Q: What does r²SCAN give for Ag2Ga2Te3S [C2]?
A: The refractive indices for light polarised (at θ = 67° from z and φ = 180° from x) is 2.981, the refractive indices for light polarised (along b) is 3.003 and the refractive indices for light polarised (at θ = 23° from z and φ = 0° from x) is 3.012.

Q: What does r²SCAN and r²SCAN+rVV10 give for W2MoS6 [P-6m2]?
A: The refractive indices for light polarised (across c) is 3.647 and the refractive indices for light polarised (along c) is 2.210.

Task: estimate the r²SCAN result for defect chalcopyrite zinc thiogallate [I4̄, #82].
Answer: refractive indices for light polarised (across c) 2.340 and refractive indices for light polarised (along c) 2.362

Experimentally, Ca4YO(BO3)3 (Cm) has a refractive index of 1.7256 (single crystal, at 1061 nm, greatest principal value, Nd-doped).
Task: estimate the r²SCAN result for yttrium calcium oxyborate [Cm, #8].
Answer: refractive indices for light polarised (at θ = 26° from z and φ = 180° from x) 1.716, refractive indices for light polarised (along b) 1.745 and refractive indices for light polarised (at θ = 64° from z and φ = 0° from x) 1.753

In experiments on PbGe4O9 (otjisumeite), the refractive index is 1.943 (single crystal, at 589 nm, greatest principal value).
Q: What does r²SCAN give for lead tetragermanate [C2, #5]?
A: The refractive indices for light polarised (at θ = 39° from z and φ = 180° from x) is 1.871, the refractive indices for light polarised (along b) is 1.940 and the refractive indices for light polarised (at θ = 51° from z and φ = 0° from x) is 1.949.

Q: What does r²SCAN give for AgMgPO₄ [I4̄, #82]?
A: The refractive indices for light polarised (across c) is 1.622 and the refractive indices for light polarised (along c) is 1.628.

Task: estimate the r²SCAN result for Al₂Se₂S [Imm2, #44].
Answer: refractive indices for light polarised (along a) 2.279, refractive indices for light polarised (along b) 2.252 and refractive indices for light polarised (along c) 2.232

In the lab, LaGeBO5 (phase not stated) shows a refractive index of 1.8504 (single crystal, at 404.7 nm, in the basal plane, 296 K, undoped) and a refractive index of 1.8596 (single crystal, at 589.3 nm, along c, 296 K, undoped).
Task: estimate the r²SCAN result for stillwellite-type lanthanum borogermanate [P3₁, #144].
Answer: refractive indices for light polarised (across c) 1.848 and refractive indices for light polarised (along c) 1.879

Task: estimate the r²SCAN result for TeSO₄ [Cc, #9].
Answer: refractive indices for light polarised (at θ = 42° from z and φ = 180° from x) 1.820, refractive indices for light polarised (along b) 2.052 and refractive indices for light polarised (at θ = 48° from z and φ = 0° from x) 2.085

Task: estimate the r²SCAN result for Ba₃MgTiWO₉ [P6₃mc, #186].
Answer: refractive indices for light polarised (across c) 2.030 and refractive indices for light polarised (along c) 2.044

Task: estimate the r²SCAN result for Na₂Mo₃Te₃O₁₆ [C2, #5].
Answer: refractive indices for light polarised (along b) 1.984, refractive indices for light polarised (at θ = 84° from z and φ = 0° from x) 2.061 and refractive indices for light polarised (at θ = 6° from z and φ = 180° from x) 2.094

Task: estimate the r²SCAN result for K₂PbP₄O₁₂ [I4̄, #82].
Answer: refractive indices for light polarised (across c) 1.613 and refractive indices for light polarised (along c) 1.619